| Crystal | Symmetry | Theory | Result |
|---|---|---|---|
| monoclinic Mn<sub>2</sub>Br<sub>3</sub>F | No. 12 | r2SCAN+U+rVV10 | nearest neighbours (Mn–F) 2.11 Å; nearest neighbours (Mn–Br) 2.62 Å |
| monoclinic Tl<sub>2</sub>ThSnS<sub>4</sub> | No. 10 | r2SCAN+rVV10 | electron effective mass 0.35 electron masses |